First-principles data

| formula | space group | case | experimental value | method | remark | result |
|---|---|---|---|---|---|---|
| Ti3Ag3Pt2 | R-3m | - | - | HSE06 hybrid DFT | - | density of states within about 0.2 eV of the Fermi level 0.550 states/eV per atom |
| BaIr₂As₂ | No. 139 | (101) slab, 15.4 Å thick layer | - | r2SCAN meta-GGA | - | density of states within about 0.2 eV of the Fermi level 0.369 states/eV per atom |
| bismuth selenide | No. 166 | at p = 2 GPa | - | SG4 | - | density of states within about 0.2 eV of the Fermi level 0.294 states/eV per atom |
| HfZrBi₂S₂ | No. 44 | - | - | r2SCAN+SOC | - | density of states within about 0.2 eV of the Fermi level 0.249 states/eV per atom |
| rock-salt zirconium nitride | No. 225 | applied [001]–[110] shear of +4.5% | - | r2SCAN meta-GGA | - | density of states within about 0.2 eV of the Fermi level 0.317 states/eV per atom; mean Fermi velocity 10.30 10⁵ m/s; shear stress 5.337 GPa |
| Co2B3 | P63/mmc | - | - | DFT (PBEsol) | - | density of states within about 0.2 eV of the Fermi level 0.489 states/eV per atom |
| Y₂ZrO₃ | No. 164 | - | - | DFT (PBEsol) | - | density of states within about 0.2 eV of the Fermi level 0.407 states/eV per atom |
| η-AuSn₄ | No. 68 | +2% biaxial (001) strain at constant perpendicular cell length | - | DFT (PBEsol) | - | density of states within about 0.2 eV of the Fermi level 0.474 states/eV per atom; energy relative to the unstrained cell 8.290 meV/atom; mean in-plane stress, positive in tension 2.507 GPa |
| L21 TiNi₂Ga | - | - | - | HSE06 hybrid DFT | - | density of states within about 0.2 eV of the Fermi level 0.592 states/eV per atom; mean Fermi velocity 3.656 10⁵ m/s |
| TiFeO₃ | No. 38 | - | TiFeO3 (R-3): ordered moment = 4 μB (for Fe, approximate, neutron diffraction) | LAK | - | density of states within about 0.2 eV of the Fermi level 0.330 states/eV per atom; spin polarisation near the Fermi level -97.68 %; largest spin moment on one atom 3.731 μB |
| Hf₂Ge | No. 140 | uniaxially strained by +0.5% along [110] | - | DFT (PBEsol) | - | density of states within about 0.2 eV of the Fermi level 0.385 states/eV per atom; energy relative to the unstrained cell 0.327 meV/atom; uniaxial stress, positive in tension 1.081 GPa |
| Mn8Sn | I4/mmm | - | - | OFR2 | - | density of states within about 0.2 eV of the Fermi level 1.097 states/eV per atom |
| TaMo2B2 | P4/mbm | - | - | DFT (PBEsol) | - | density of states within about 0.2 eV of the Fermi level 0.487 states/eV per atom |
| Y₄PdNi | No. 15 | (001) slab, 10.2 Å thick layer | - | r2SCAN meta-GGA | - | density of states within about 0.2 eV of the Fermi level 1.068 states/eV per atom |
| WVS₂Se₂ | No. 187 | - | - | DFT-LDA | - | density of states within about 0.2 eV of the Fermi level 0.522 states/eV per atom; largest spin moment on one atom 0.020 μB; spin polarisation near the Fermi level -2.37 % |
| Ti₂MoN₃ | No. 71 | - | - | AM05 | - | density of states within about 0.2 eV of the Fermi level 0.450 states/eV per atom |
| Sc₃AlO | No. 221 | (111) in-plane biaxial strain of -3% | - | DFT (PBEsol) | - | density of states within about 0.2 eV of the Fermi level 0.597 states/eV per atom; energy relative to the unstrained cell 23.27 meV/atom; mean in-plane stress, positive in tension -7.815 GPa |
| Ta₂Pd | No. 139 | - | - | DFT (PBEsol) | - | density of states within about 0.2 eV of the Fermi level 0.864 states/eV per atom; mean Fermi velocity 4.046 10⁵ m/s |
| WReS₃Te | No. 156 | applied [0001]–[11̄00] shear of +1.12% | - | rVV10 | - | density of states within about 0.2 eV of the Fermi level 0.395 states/eV per atom; energy relative to the unstrained cell 0.089 meV/atom; shear stress 0.128 GPa |
| NbWSiC3 | P3m1 | -1.6% biaxial strain in the (10-10) plane | - | DFT-LDA | - | density of states within about 0.2 eV of the Fermi level 0.433 states/eV per atom; energy relative to the unstrained cell 8.904 meV/atom; mean in-plane stress, positive in tension -7.309 GPa |
| TiNiAgAl | No. 216 | at p = 8 GPa | - | SCAN | - | density of states within about 0.2 eV of the Fermi level 0.499 states/eV per atom; mean Fermi velocity 3.714 10⁵ m/s |
| Ti₃MoCN₃ | No. 160 | - | - | optPBE-vdW | - | density of states within about 0.2 eV of the Fermi level 0.420 states/eV per atom |
| perovskite Ti₃AlC | - | +2.4% biaxial (001) strain at constant perpendicular cell length | - | mBEEF | - | density of states within about 0.2 eV of the Fermi level 0.633 states/eV per atom; energy relative to the unstrained cell 18.31 meV/atom; mean in-plane stress, positive in tension 8.052 GPa |
| L12 CrPd₃ | - | - | - | DFT (PBEsol) | not the ground state | density of states within about 0.2 eV of the Fermi level 1.281 states/eV per atom; mean Fermi velocity 2.425 10⁵ m/s; spin polarisation near the Fermi level 58.40 %; largest spin moment on one atom 2.731 μB |